[r²SCAN] AlIr2O6 (P321), (10-10) facet (remark: on (10−10), next to Ir and O): activation barrier Ea for H2(ads) dissociation calculated with the r2SCAN functional = 0.30 eV, r2SCAN dissociative adsorption energy of H2 (adjacent fragments) = -1.32 eV, r2SCAN TS energy for H2 dissociation relative to the gas-phase molecule and clean surface = -0.27 eV